DFT results

formula, symmetry, functional, result
Li5MgHf18N24, Cm, r2SCAN meta-GGA, conventional cell volume (Z = 2) 1079 Å³
hexagonal yttrium chromium germanide YCr6Ge6, No. 191, r2SCAN meta-GGA, unit cell volume 184.0 Å³; number of atoms in the cell 13; volume per atom 14.16 Å³